Computed values

crystal  symmetry  case  functional  median free path of the heat carriers [nm]  median speed of heat-carrying phonons [km/s]  median lifetime of heat-carrying phonons [ps]
InAgGeSe₄  I4̄  at 300 kelvin  r²SCAN+rVV10  49  1.4  28
LaPS  Pnma  at 300 kelvin  r²SCAN  27  2.7  11